Calculated properties

We ran PBEsol+DMFT on tetragonal Ti3Ru2Ir (space group I4/mmm) (under biaxial strain of +2.4% in the (001) plane) and found that its Sommerfeld coefficient γ is 12.528 mJ/(mol K²).